* CoH (Fm-3m): DFT-PBEsol (remark: other calculations of this phase find no net moment) net moment 1.20 μB per formula unit
* monoclinic BiV5O10 (C2/m): r²SCAN+U net moment 7.00 μB per formula unit